Simulation summary

- K2BaBe2H8 (No. 166): DFT (r2SCAN) valence-band hole effective mass within the ab plane 5.3 m_e, hole effective mass along the c axis 1.7 m_e
- Ag2ZrF6 (P42/mnm): DFT (r2SCAN) valence-band hole effective mass within the ab plane 15 m_e, hole effective mass along the c axis 5.8 m_e
- Fe3Cm(BO3)4 (R32): r2SCAN+U valence-band hole effective mass within the ab plane 4.2 m_e, hole effective mass along the c axis 4.8 m_e
- C14H18I2N2P2 (No. 4): r2SCAN+rVV10 hole effective mass along the b axis 1.4 m_e, hole effective mass along the a axis 2.1 m_e
- Ag2Ni(BO3)2 (C2/m): r2SCAN+U hole effective mass along the b axis 0.87 m_e, hole effective mass along the a axis 2.5 m_e, mh* (⊥ ab plane) 34 m_e
- KLuGe2O6 (C2/c): DFT (r2SCAN) hole mass along an axis tilted 16° from [10−1] 2.6 m_e, hole effective mass along the b axis 3.1 m_e, hole mass along an axis tilted 18° from [101] 8.8 m_e
- MgMn5Ti(PO4)6 (No. 1): r2SCAN+U effective hole mass mh parallel to [11−1] 11 m_e
- Tl5LaS4 (No. 12): r2SCAN+rVV10 hole effective mass along the b axis 0.25 m_e, hole effective mass mh* at 7° from the (001) normal 0.31 m_e, mh at 7° to [100] 1.8 m_e